DFT results

CaGeI4 (space group C2/m) was studied in r²SCAN+rVV10, where its calculated bandgap in the monolayer limit equals 2.84 eV, its calculated Eg,dir (monolayer) equals 3.05 eV and its calculated energy gap of an isolated layer including spin–orbit effects equals 2.75 eV.
ReTe2 (space group P-1) was studied in HSE06, where its calculated bandgap in the monolayer limit equals 1.49 eV.
O6SbSe2 (space group R3) was studied in r²SCAN+rVV10, where its calculated bandgap in the monolayer limit equals 0.00 eV.
Within r²SCAN+rVV10, Br7IZr3 (space group P3m1) is found to have a calculated bandgap in the monolayer limit of 1.01 eV and a calculated energy gap of an isolated layer including spin–orbit effects of 1.01 eV.
PaOBr (space group C2/m) was studied in HSE06, where its calculated bandgap in the monolayer limit equals 1.13 eV.
Within HSE06, NaAs4O6Br (space group Pnma) is found to have a calculated bandgap in the monolayer limit of 4.53 eV.
C3H5CuN4S (space group P21/c) was studied in HSE06, where its calculated bandgap in the monolayer limit equals 3.81 eV.
Cl6ZnZr (space group P-31c) was studied in r²SCAN+rVV10, where its calculated bandgap in the monolayer limit equals 3.73 eV and its calculated Eg,dir (monolayer) equals 3.78 eV.